Σ7(213̄0) GB in Ru with co-segregated B and Y | VASP (PBEsol) | grain boundary energy -0.942 J/m2 | embrittling potency 0.839 eV per solute | GB expansion δz 1.11 angstrom